Simulation summary

crystal; space group; method; refractive index at 589 nm at 56° to the c axis; index of refraction along b at a wavelength of 589 nm; refractive index for 589 nm light polarised at an angle of 20° to the a-axis
monoclinic LiPb2IO6; C2/m, no. 12; r2SCAN shifted to the HSE06 gap; 2.25; 2.25; 2.26